Computed values

Within DFT-r2SCAN, ZnPtO2 in Pmna is found to have a net moment of 0.00 μB per formula unit.